Crystal & Symmetry & Functional & Heat of formation [eV/atom] \\
\hline
ordered AlP$_{0.25}$As$_{0.75}$ & I$\bar{4}$2m & PET-OMAD-S (machine-learned potential) & -0.5 \\
KNaO$_3$Pb$_2$ & P222$_1$ & DFT (r2SCAN) & -1.4 \\